DFT results

compound & theory & remark & valence offset (film less substrate) [eV] & conduction offset (film less substrate) [eV] \\
\hline
P-4m2 InGaAs2(112) [zincblende (110)] on P-4m2 InGaP2(100) [zincblende (110)], fit 3 & r2SCAN+rVV10 & not checked against measurements & 0.43 & -0.71 \\